DFT results

formula	theory	valence band offset E_v(InGaZnO4) − E_v(PtO2) [eV]	conduction band offset E_c(InGaZnO4) − E_c(PtO2) [eV]
rhombohedral InGaZnO4 (11-20) deposited on orthorhombic PtO2 (110)	r2SCAN+rVV10 with HSE06 band edges	-0.40	0.47